First-principles data

Calculations on scandium bismuth antimonide (Sc4BiSb3) (I4/mmm) with r2SCAN+rVV10 yield an elastic constant C11 of 164 GPa, an elastic constant C12 of 24.4 GPa, an elastic constant C13 of 24.6 GPa, an elastic constant C33 of 165 GPa, an elastic constant C44 of 28.0 GPa and an elastic constant C66 of 28.1 GPa.